{"compound": "rhombohedral Bi", "space_group": "R-3m", "method": "r2SCAN+rVV10", "Cel [J/(mol K)]": 0.1}